Computed values

## chalcopyrite zinc germanium diarsenide (space group I-42d)
DFT (r2SCAN) results
band centre from the valence band top (filled shells, As 4s): -11.11 eV
electrons per atom (filled shells, As 4p): 3.9
band centre from the valence band top (filled shells, As 4p): -3.13 eV

## ordered PbSe₀.₅Te₀.₅, two-dimensional (2D) nanosheet
rev-vdW-DF2 results
ionization potential: 4.60 eV

## LiLuPdGe (space group F-43m)
hybrid DFT (HSE06) results
formation energy: -0.84 eV per atom

## La₄RhAg₂In (space group R-3m)
DFT (r2SCAN) results
volume: 27.1 Å³ per atom

## ordered Mg₀.₂Zn₀.₈Se (space group I-4m2)
DFT (r2SCAN) results
mean electron effective mass: 0.14 electron masses

## Hf4InGeC2 (space group P-6m2)
DFT (r2SCAN) results
calculated band gap with spin-orbit coupling: 0.00 eV

## Sr₄HfZr₃O₁₂ (space group P-1)
r²SCAN + SOC results
r2SCAN gap with the coupling: 4.35 eV

## Zr₄AgGa (space group I422), -2.4% uniaxial strain along [100], other dimensions held
DFT (PBEsol) results
calculated band gap: 0.00 eV

## Cs₂CdCrS₄ (space group Fddd)
r²SCAN+rVV10 results
energy above hull: 77 meV/atom
cohesive energy: 3.44 eV/atom
density: 3.74 g/cm³

## cubic SrTiO₃(110)/rhombohedral CaPtF₆(01-12)
r²SCAN+rVV10 with HSE06 band edges results
valence offset (film less substrate): 1.66 eV
conduction offset (film less substrate): 0.35 eV

## β-gallia, C_O–V_O complex
DFT (r2SCAN) results
remark: the host may rearrange around C_O–v_O(+4)
transition level above valence band (+4/+2): 0.85 eV

## M'-type lutetium orthotantalate, Zr_Lu, in the growth that favours it most
r²SCAN with HSE06 band edges results
formation energy with Fermi level at valence band top (charge +1): -4.11 eV
formation energy with Fermi level at valence band top (charge 0): 0.70 eV
formation energy with Fermi level at valence band top (charge -1): 6.23 eV